Simulation summary

In0.1875Al0.1875Ga0.625N/InAlN (In content 37.5%) on a (0001) GaN substrate
functional: HSE06 with spin–orbit coupling
calculated first layer's gap: 2.895 eV